- SrCa5O6 in C2/m, No. 12, -1.5% biaxial strain in the (001) plane, other dimensions held: G0W0+BSE refractive index at 589 nm with excitons 1.940
- γ-TeO2, -3.6% uniaxial strain along [100]: HSE06+BSE refractive index at 589 nm with excitons 2.444; vs measured: unstrained TeO2 (P41212): refractive index = 2.35
- PbTa2O6 in P4/mmm, No. 123: HSE06+BSE refractive index at 589 nm with excitons 2.499
- Al5BN6 in P31m, No. 157, +2% uniaxial strain along [0001]: HSE06+BSE refractive index at 589 nm with excitons 2.170
- CaMg2PAs in P3m1, No. 156: G0W0+BSE refractive index at 589 nm with excitons 3.059
- YAlO3 in P21/m, No. 11: HSE06+BSE refractive index at 589 nm with excitons 1.898; vs measured: YAlO3 (Pnma): refractive index = 1.95
- HfSn3O8 in I-42m, No. 121: G0W0+BSE refractive index at 589 nm with excitons 2.223
- CdB2SiO6 in R-3, No. 148: G0W0+BSE refractive index at 589 nm with excitons 1.805
- Li2MgBr4 in Cmmm: HSE06+BSE refractive index at 589 nm with excitons 2.020
- AlB2N3 in P3m1, No. 156, at 3 GPa: HSE06+BSE refractive index at 589 nm with excitons 2.203
- MgZn5O6 in P-3m1, No. 164, +1% uniaxial strain along [0001]: HSE06+BSE refractive index at 589 nm with excitons 2.104
- Mg2Ga3AlO8 in R3m: HSE06+BSE refractive index at 589 nm with excitons 1.933